First-principles data

monoclinic Na(NH₃)I (P2₁/m, no. 11) by r2SCAN+rVV10 -> magnetic moment 0.00 μB/formula unit
Sn5Te6 (R-3m) by r2SCAN+rVV10 -> total magnetic moment per formula unit 0.00 μB